crystal; space group; system; method; remark; result; measured
Li2HF; C2/m; -; PBEsol; -; "F–neighbour distance averaged over the 6 closest atoms 1.996 Å; H–neighbour distance averaged over the 6 closest atoms 2.008 Å"; -
ScGe2BiS5; R3m; -; rev-vdW-DF2; -; volume 22.6 Å³ per atom; -
AuYTe2; Cm; -; r2SCAN+rVV10 and r2SCAN; signs depend on the cell's orientation; "e31 -0.16 C/m²; e32 -0.46 C/m²; e33 -0.74 C/m²; e35 0.28 C/m²"; -
AgCu4Zn8; C2/m; neutral Ag-on-Cu antisite, 26-atom cell; PBEsol; -; electronic density of states near the Fermi level (within about 0.4 eV) 0.203 states/eV per atom; -
PuRhAcO6; P312; -; r²SCAN; -; "E above hull 70 meV/atom; energy of cohesion 5.78 eV per atom; ρ_calc 8.19 g/cc; formation energy per atom including spin-orbit coupling -2.581 eV per atom"; -
GaVF6; R-3; +2.25% (0001) biaxial strain; HSE06; doubtful: two programs disagree under PBEsol; "lattice constant c 13.10 Å; mean NN distance 1.899 Å; minimum first-shell distance around F 1.893 Å"; -
Cu3La2Sr4Ba6O6N6; Immm; -; PBEsol; -; ΔHf -1.56 eV per atom; -
YbWO4; Pbcn; -; r²SCAN; -; bulk modulus K 117 GPa; -
Ga6MnY2; Fm-3m; -; r2SCAN + spin-orbit coupling; -; m_orb(Mn) for M ∥ a 0.011 μB; -
GaPdZr2; P4/mmm; -; r²SCAN; -; "hyperbolic bandwidth 0.00 eV; average interband contribution to Im(ε) in the 800–2500 nm range 46"; -
Ta4CrW3N4; I4mm; +1.5% biaxial strain in the (001) plane; LDA; -; electronic density of states near the Fermi level (within about 0.4 eV) 0.317 states/eV per atom; -
Pt2Ni3Co; C2/m; -; r²SCAN; -; magnetic moment per atom 0.85 μB/atom; -
NaNbS2; P63/mmc; -; r2SCAN + spin-orbit coupling; The undoped crystal's own electrons and holes change the coefficient by 10 μV/K or more up to 10¹⁹ per cm³ at 900 K, and the second set's often at heavier doping and lower temperature too. Those values hang on the gap, and on giving electrons and holes the same relaxation time. r2SCAN usually makes a gap too narrow. HSE06 gives these bands a gap of 1.12 eV; "undoped electrical conductivity over relaxation time along the a axis at 600 K 0.0031 ×10¹⁸ per Ω m s; undoped electrical conductivity over relaxation time along the a axis at 900 K 0.076 ×10¹⁸ per Ω m s; σc/τ (undoped, 600 K) 0.0048 ×10¹⁸ per Ω m s; σc/τ (undoped, 900 K) 0.10 ×10¹⁸ per Ω m s"; -
SiC; P3m1; +1.5% shear strain between [11-20] and [0001]; SCAN0; -; "computed Eg^dir 4.870 eV; median ħω of optical transitions 9.712 eV"; unstrained SiC (3C, F-43m): smallest direct gap 6.0 eV (298 K)
Sn2Ga3RhY3; -; (10-10)-oriented film, about 12 Å thick, orientation given in the ordered crystal's axes, with silicon in place of the outermost tin; HSE06; -; work function 3.15 eV; -
1T'-MoTe2(001) deposited on tetragonal CdSiAs2(110); -; -; r2SCAN+rVV10; -; "minimum distance across the interface d_min 3.46 Å; interface dipole (ID) -0.12 eV"; -